Computed values

According to r2SCAN meta-GGA, Au2Cu9Pt (space group P4/mmm, No. 123) has a distance to the convex hull of 0.0 meV/atom, an E_coh per atom of 4.05 eV per atom, a density of states at the Fermi level of 0.22 per eV per atom, a Sommerfeld parameter γ from the bare DOS at E_F of 6.1 mJ/(mol K²), a density of 12.52 g/cm^3 and an energy of formation including the spin-orbit interaction of -0.094 eV per atom. At the r2SCAN meta-GGA level, ScZr3Ir2 (space group Pmc21) shows a distance to the convex hull of 0.0 meV/atom, an E_coh per atom of 6.69 eV per atom, a density of states at the Fermi level of 0.81 per eV per atom, a Sommerfeld parameter γ from the bare DOS at E_F of 11.52 mJ/(mol K²), a density of 9.51 g/cm^3 and an energy of formation including the spin-orbit interaction of -0.804 eV per atom. At the r2SCAN meta-GGA level, Ge4Ni6Sr (space group P-6m2, No. 187) shows a distance to the convex hull of 57 meV/atom, an E_coh per atom of 4.45 eV per atom, a density of states at the Fermi level of 0.49 per eV per atom, a Sommerfeld parameter γ from the bare DOS at E_F of 12.5 mJ/(mol K²) and a density of 7.92 g/cm^3. According to r2SCAN+rVV10, MnSe6Ta2 (space group C2/m, No. 12) has a distance to the convex hull of 30 meV/atom, an E_coh per atom of 4.87 eV per atom, a density of states at the Fermi level of 0.40 per eV per atom, a Sommerfeld parameter γ from the bare DOS at E_F of 8.37 mJ/(mol K²), a density of 7.49 g/cm^3 and an energy of formation including the spin-orbit interaction of -0.827 eV per atom.